r²SCAN run on CaNb3O6 (calcium niobium oxide) (Immm) finished: unit cell volume = 487.6 Å³, number of atoms in the cell = 40